Calculated properties

## CsCu(SO4)2 (space group P-1)
r²SCAN results
quadrupole coupling size (Cu): 84.6 MHz
highest NQR line (Cu): 42.3 MHz
field gradient Vzz (S): -3.88 ×10²¹ V/m²
field gradient's asymmetry (S): 0.83
quadrupole coupling size (S): 6.52 MHz
highest NQR line (S): 3.62 MHz